Computed values

Formula  Space group  Method  r2SCAN molecular adsorption energy of H2O [eV]
ScZr3N4 (100) surface  Pm-3m, cubic  r²SCAN  -0.67